First-principles data

[r2SCAN] BiPtInO6 (P42nm): interband onset = 1.18 eV, sunlight absorbed by an opaque piece = 74 %, daylight through a 10 nm film = 59 %, width of hyperbolic range = 0.00 eV, mean interband ε2 from 800 to 2500 nm = 0.88